First-principles data

Within Stillinger-Weber (force field), CdHg6Se2Te5 [No. 160] is found to have a volume of the unit cell (hexagonal axes) of 1348 Å³ and a number of atoms in the cell of 42.
CaMn2ZrO6 [No. 146] was studied in r2SCAN+U, where its volume of the unit cell (hexagonal axes) equals 348.3 Å³ and its number of formula units Z equals 3.
Within PBE+D3, InGaSe2 [P-6m2] is found to have a volume of the unit cell (8 atoms) of 222.2 Å³ and a volume per atom of 27.77 Å³.
Within GFN1-xTB (tight binding), TaSi3C4 [No. 156] is found to have a volume of the unit cell of 95.20 Å³, a number of formula units Z of 1 and a volume per atom of 11.90 Å³.
HfTi3As2 [I4mm] was studied in r²SCAN, where its volume of the unit cell equals 200.2 Å³ and its number of atoms in the cell equals 12.
Ti8Mo4NiRh3 [Pm-3m] was studied in PET-OMat-S (machine-learned potential), where its volume of the unit cell equals 240.8 Å³ and its number of formula units Z equals 1.
uranium nitride (UN) [No. 225] was studied in PET-OMat (a learned potential that was trained on PBE), at its own relaxed structure and not DFT's, where its volume of the unit cell equals 114.6 Å³, its number of formula units Z equals 4 and its volume per atom equals 14.33 Å³.
Within PET-OMat-S (machine-learned potential), WFe [No. 65] is found to have a volume of the unit cell (4 atoms) of 55.73 Å³.
Sr2RuNbO6 [No. 87] was studied in r²SCAN, where its volume of the unit cell (Z = 2) equals 251.9 Å³ and its volume per atom equals 12.60 Å³.
PbZnSe2 [No. 123] was studied in r²SCAN, where its volume of the unit cell equals 98.21 Å³ and its number of atoms in the cell equals 4.
B2 VMn was studied in MACE-MPA-0 (machine-learned potential), where its volume of the unit cell equals 23.77 Å³, its number of formula units Z equals 1 and its volume per atom equals 11.88 Å³.
Ti2Co2Si [No. 71] was studied in r²SCAN, where its volume of the unit cell (10 atoms) equals 131.2 Å³.
barium ruthenate (BaRuO3) [No. 63] was studied in r2SCAN+rVV10, where its volume of the unit cell (Z = 4) equals 264.4 Å³.
Within PBE, HfZrTi2Se8 [No. 38] is found to have a volume of the unit cell of 549.1 Å³, a number of formula units Z of 2 and a volume per atom of 22.88 Å³.
gallium vanadate (GaVO4) [No. 63] was studied in N12, where its volume of the unit cell (24 atoms) equals 273.8 Å³.
Mg4In3Sn [No. 123] was studied in r²SCAN, where its volume of the unit cell (8 atoms) equals 182.3 Å³.
trirutile-type MgBi2O6 was studied in r²SCAN, where its volume of the unit cell equals 228.9 Å³ and its number of atoms in the cell equals 18.
Within rev-vdW-DF2, CdSbBr [Cmcm] is found to have a volume of the unit cell (12 atoms) of 408.7 Å³.
zirconium monosilicide (ZrSi) [No. 65] was studied in PBEsol, where its volume of the unit cell (Z = 2) equals 70.00 Å³ and its volume per atom equals 17.50 Å³.
Ti2TaAl5 [No. 123] was studied in r²SCAN, where its volume of the unit cell equals 127.4 Å³ and its number of atoms in the cell equals 8.
Within WC, WHfC2 [P-6m2] is found to have a volume of the unit cell of 52.19 Å³, a number of atoms in the cell of 4 and a volume per atom of 13.05 Å³.
Within MACE-MPA-0 (machine-learned potential), Sn2Ge5Si5 [No. 156] is found to have a volume of the unit cell of 286.3 Å³ and a number of atoms in the cell of 12.
Within r²SCAN, Mo3CrAl2C2 [No. 156] is found to have a volume of the unit cell (Z = 1) of 101.4 Å³.
Within r²SCAN, CoPdNi2Si8 [No. 8] is found to have a volume of the unit cell (Z = 2) of 323.2 Å³.